1. PrCo9Si4 (I4/mcm): DFT-r2SCAN μ_Pr (excl. 4f moments) -0.06 μ_B, μ_Si (excl. 4f moments) -0.05 μ_B